First-principles data

When holes in the valence band of LaO4ScSr (Cmc2_1, #36) is calculated with HSE06+SOC, the 300 K Seebeck coefficient when doped to 1e+18 carriers per cubic centimeter is 616 μV/K, the 300 K Seebeck coefficient when doped to 1e+19 carriers per cubic centimeter is 419 μV/K, the 300 K Seebeck coefficient when doped to 1e+20 carriers per cubic centimeter is 233 μV/K and the 300 K Seebeck coefficient when doped to 1e+21 carriers per cubic centimeter is 111 μV/K.

When RbBiF6 (P42/mcm) is calculated with r2SCAN, the ab-plane hole mass is 44 m₀ and the hole effective mass along c is 8.8 m₀.

When Pt9InGa2 (P4/mmm) is calculated with r2SCAN, the main component Vzz of the EFG tensor at In is 1.74 ×10²¹ V/m², the quadrupole asymmetry parameter for indium is 0.00, the magnitude of the In quadrupole coupling constant is 32.6 MHz, the highest ν_NQR(In) is 5.43 MHz, the main component Vzz of the EFG tensor at Ga is -0.43 ×10²¹ V/m² and the quadrupole asymmetry parameter for gallium is 0.00.

We ran r2SCAN on Al2Co3Ga2 (R-3m, #166) (remark: metallic, and in good metals electrons carry most of the heat) and found that its Pugh's ductility index (B/G) is 1.69, its longitudinal wave speed cL is 5.94 km/s, its transverse elastic wave velocity vt is 3.41 km/s, its average sound speed v_avg is 3.79 km/s, its characteristic Debye temperature Θ is 482 K and its minimum lattice contribution to the thermal conductivity is 1.3 W m⁻¹ K⁻¹.